crystal  symmetry  case  theory  result  experimental value
orthorhombic VO₂F  Cmcm  -  r²SCAN  ρ 3.39 g/cm^3; E_hull (compound itself excluded from the hull) 38 meV/atom; crystal binding energy relative to isolated atoms 5.41 eV/atom  -
BeSiN2  P41212  -  r²SCAN  ρ 3.12 g/cm^3; E_hull (compound itself excluded from the hull) 27 meV/atom; crystal binding energy relative to isolated atoms 5.88 eV/atom  BeSiN2 (wurtzite, P63mc): density = 3.24 g/cm³ (X-ray density)
tetragonal Zr₄SiP  I422  -  r²SCAN  ρ 6.21 g/cm^3; E_hull (compound itself excluded from the hull) 8 meV/atom; crystal binding energy relative to isolated atoms 6.14 eV/atom; electronic DOS g(EF) 0.34 per eV per atom  -
monoclinic Sr₂PbFeO₆  P2₁/c  -  r2SCAN+rVV10  ρ 6.82 g/cm^3; E_hull (compound itself excluded from the hull) 61 meV/atom; crystal binding energy relative to isolated atoms 5.02 eV/atom  -
tetragonal UPd₂Cd₂  I4/mmm  -  r²SCAN  ρ 11.53 g/cm^3; E_hull (compound itself excluded from the hull) 69 meV/atom; crystal binding energy relative to isolated atoms 3.50 eV/atom; electronic DOS g(EF) 0.64 per eV per atom  -
CuS2  Pnnm  -  r²SCAN  ρ 4.32 g/cm^3; E_hull (compound itself excluded from the hull) 7 meV/atom; crystal binding energy relative to isolated atoms 3.46 eV/atom; electronic DOS g(EF) 0.42 per eV per atom  CuS2 (pyrite type, Pa-3): density = 4.24 g/cm³
LiLaAl  Imma  -  r²SCAN  ρ 4.07 g/cm^3; E_hull (compound itself excluded from the hull) 50 meV/atom; crystal binding energy relative to isolated atoms 3.29 eV/atom; electronic DOS g(EF) 0.59 per eV per atom  -
double perovskite LiBa₂OsO₆  -  -  r²SCAN  ρ 7.10 g/cm^3; crystal binding energy relative to isolated atoms 5.34 eV/atom; electronic DOS g(EF) 0.37 per eV per atom  -
tetragonal BaNi₂O₂  I4₁/amd  -  r²SCAN  ρ 5.92 g/cm^3; E_hull (compound itself excluded from the hull) 262 meV/atom; crystal binding energy relative to isolated atoms 4.79 eV/atom; electronic DOS g(EF) 0.24 per eV per atom  -
monoclinic PtSi₂As₂  P2₁/c  -  r2SCAN+rVV10  ρ 7.32 g/cm^3; crystal binding energy relative to isolated atoms 4.64 eV/atom; electronic DOS g(EF) 0.279 per eV per atom  -
monoclinic LaBi₂Te₂I₅  Pm  -  r²SCAN  ρ 5.60 g/cm^3; E_hull (compound itself excluded from the hull) 21 meV/atom; crystal binding energy relative to isolated atoms 2.87 eV/atom  -
rhombohedral KCd₃InO₅  R3m  -  r²SCAN  ρ 6.81 g/cm^3; E_hull (compound itself excluded from the hull) 70 meV/atom; crystal binding energy relative to isolated atoms 3.48 eV/atom  -
orthorhombic NaBC₂O₆  C222₁  -  r²SCAN  ρ 2.20 g/cm^3; E_hull (compound itself excluded from the hull) 5 meV/atom; crystal binding energy relative to isolated atoms 5.77 eV/atom  -
monoclinic TiNF  P2₁/c  -  optB86b-vdW  ρ 4.35 g/cm^3; E_hull (compound itself excluded from the hull) 51 meV/atom  -
hexagonal CoWN₂  P6₃mc  spin polarization neglected  r²SCAN  ρ 11.43 g/cm^3; crystal binding energy relative to isolated atoms 5.59 eV/atom; electronic DOS g(EF) 1.07 per eV per atom  -
monoclinic P₂Te₃  Cm  -  r2SCAN+D4  ρ 4.86 g/cm^3  -
hexagonal LiNiSi  P6₃/mmc  -  r²SCAN  ρ 4.52 g/cm^3; crystal binding energy relative to isolated atoms 4.02 eV/atom; electronic DOS g(EF) 0.33 per eV per atom  -
hexagonal LiCu₂Sn  P6₃/mmc  -  GGA-PBE  ρ 6.77 g/cm^3; E_hull (compound itself excluded from the hull) 1 meV/atom; crystal binding energy relative to isolated atoms 3.15 eV/atom; electronic DOS g(EF) 0.23 per eV per atom  -
orthorhombic Cr₂SeSBr  Pnma  -  r²SCAN  ρ 4.10 g/cm^3; crystal binding energy relative to isolated atoms 3.67 eV/atom  -
orthorhombic RbNa₂BO₃  Pmmn  -  r2SCAN+rVV10  ρ 3.07 g/cm^3; E_hull (compound itself excluded from the hull) 73 meV/atom; crystal binding energy relative to isolated atoms 4.67 eV/atom  -
rhombohedral AsIO₆  R3  -  r2SCAN+rVV10  ρ 4.94 g/cm^3; crystal binding energy relative to isolated atoms 3.29 eV/atom  -
trigonal CsSbP₂O₇  P312  -  r²SCAN  ρ 3.98 g/cm^3; E_hull (compound itself excluded from the hull) 110 meV/atom; crystal binding energy relative to isolated atoms 4.83 eV/atom  -
FeTe  I-4m2  -  r2SCAN+rVV10  ρ 5.52 g/cm^3; E_hull (compound itself excluded from the hull) 197 meV/atom; crystal binding energy relative to isolated atoms 3.62 eV/atom  FeTe (P4/nmm): density = 6.8 g/cm³, cohesive energy = 650 kJ/mol (heats of formation)
monoclinic Ba₂HgO₂I₂  C2/m  -  r2SCAN+rVV10  ρ 6.29 g/cm^3; E_hull (compound itself excluded from the hull) -83 meV/atom; crystal binding energy relative to isolated atoms 4.02 eV/atom  -
ScO  Fm-3m  -  r2SCAN+rVV10  ρ 4.65 g/cm^3; E_hull (compound itself excluded from the hull) 76 meV/atom; crystal binding energy relative to isolated atoms 6.72 eV/atom; electronic DOS g(EF) 0.45 per eV per atom  -
tetragonal K₂O₂  I4₁/acd  -  GGA-PBE  ρ 2.29 g/cm^3; E_hull (compound itself excluded from the hull) 7 meV/atom; crystal binding energy relative to isolated atoms 3.04 eV/atom  K2O2 (Cmce): density = 2.4 g/cm³
cubic Mn₃Al  Pm3̄n  -  GGA-PBE  ρ 6.76 g/cm^3; E_hull (compound itself excluded from the hull) 105 meV/atom; crystal binding energy relative to isolated atoms 3.85 eV/atom; electronic DOS g(EF) 1.28 per eV per atom  -
CuPt-ordered Ga2SbAs  R3m  -  r²SCAN  ρ 5.41 g/cm^3; crystal binding energy relative to isolated atoms 3.08 eV/atom; electronic DOS g(EF) 0.007 per eV per atom  -
orthorhombic BiHgO₂I  Pbcn  -  r2SCAN+D4  ρ 8.48 g/cm^3; E_hull (compound itself excluded from the hull) 45 meV/atom  -
monoclinic InSe  C2/m  -  vdW-DF3-opt2  ρ 6.10 g/cm^3; E_hull (compound itself excluded from the hull) -16 meV/atom  InSe (phase not stated): density = 5.55 g/cm³
rhombohedral MgNiF₆  R3̄  -  r2SCAN+U  ρ 3.73 g/cm^3; E_hull (compound itself excluded from the hull) -45 meV/atom  -
PbNiO3  Pnma  -  PBE+U  ρ 8.66 g/cm^3  -